| crystal | space group | system | theory | result |
|---|---|---|---|---|
| intermetallic Y2Ni3Sn5 | Cmc21, orthorhombic | - | r2SCAN | states at the Fermi level 0.37 per eV per atom |
| intermetallic Ta7Nb2Rh2 | P-1, triclinic | - | r2SCAN | electrons per atom (filled shells, Ta 5d) 4.0; band centre from the Fermi level (filled shells, Ta 5d) -2.19 eV; electrons per atom (filled shells, Nb 4d) 4.4; band centre from the Fermi level (filled shells, Nb 4d) -2.03 eV; electrons per atom (filled shells, Rh 4d) 8.1; band centre from the Fermi level (filled shells, Rh 4d) -3.37 eV |
| Mo3Co2N (molybdenum cobalt nitride) | P4132, cubic | (110) face, Mo termination above Mo2N2 and, on the other side, 2 Mo termination above Co2N | r2SCAN | mean surface energy 2.90 J/m²; mean tensile surface stress averaged over directions 1.8 N/m |
| intermetallic Mg5Au4 | P63/mcm, hexagonal | - | r2SCAN | volume 18.2 Å³ per atom |
| Bi3In4Te7 (bismuth indium telluride) | R-3m, rhombohedral | - | r2SCAN+rVV10 | volume 32.4 Å³ per atom |
| intermetallic Ni2Pd2Cu | Cmmm, orthorhombic | - | r2SCAN | magnetisation 0.36 T; spin polarisation at Fermi level -72 % |
| YTaN2 (yttrium tantalum nitride) | P63/mmc, hexagonal | - | r2SCAN | volume 12.1 Å³ per atom |
| intermetallic Co2Pt4Ni3 | C2/m, monoclinic | - | PET-OMat-S (machine-learned potential) | lowest optical phonon at the zone centre (negative if imaginary) 63.61 cm⁻¹ |